First-principles data

r²SCAN+rVV10 gives CuWNO6 (P-1) a volume of 12 Å³/atom.

r²SCAN+rVV10 gives a HfMo2(110) [Fd-3m]/W(110) [Im-3m] junction a work of separation of 5.42 J/m², a shortest distance across of 2.67 Å and a contact potential of -1.12 eV.

r²SCAN+rVV10 shifted to the HSE06 gap gives Sb2SeSI2 (Pm) a refractive index at 589 nm (at 36° from c) of 2.96, a refractive index at 589 nm (at 35° from a) of 3.98 and a refractive index at 589 nm (along b) of 4.18.

DFT-r2SCAN predicts that YRuAl11 (C2/m) has a nearest neighbours (Al–Al) of 2.59 Å, a nearest neighbours (Ru–Al) of 2.59 Å and a nearest neighbours (Y–Al) of 3.22 Å.